Simulation summary

Formula & Symmetry & Case & Method & Remark & a-axis lattice thermal conductivity of a single 100 nm grain [W/m·K] & Lattice thermal conductivity κ$_L$ of an individual 100 nm crystallite along the b axis [W/m·K] & Lattice thermal conductivity along the c axis within a single 100 nm grain [W/m·K] \\
\hline
PtCrSbO6 & P42nm & at 300 K & r2SCAN+U & - & 15 & 15 & 18 \\
trigonal CdO$_2$Zn & P3m1, trigonal & 300 K & r²SCAN & - & 9.1 & 9.1 & 6.0 \\
hexagonal molybdenum dinitride (MoN$_2$) & P$\bar{6}$m2, hexagonal & 300 K & r²SCAN & - & 49 & 49 & 43 \\
monoclinic InMoO$_4$ & P2$_1$/c, monoclinic & 300 K & r2SCAN+U & - & 3.1 & 4.8 & 4.0 \\
orthorhombic CaS$_3$Sr$_2$ & Immm, orthorhombic & 600 K & r2SCAN+rVV10 & - & 3.2 & 3.0 & 2.3 \\
TiS & P63/mmc & at 600 K & r²SCAN & metallic, and in good metals electrons carry most of the heat; by r2SCAN, their part is 14 W/(m K) at 300 K; the lattice part leaves out scattering by electrons, so may be too high & 6.7 & 6.7 & 12 \\
rhombohedral Ag$_2$O$_{11}$Ta$_4$ & R$\bar{3}$c, rhombohedral & 300 K & r²SCAN & - & 1.3 & 1.3 & 1.9 \\
CaMnSiO4 & Pnma & at 600 K & r2SCAN+U & - & 1.7 & 2.4 & 2.6 \\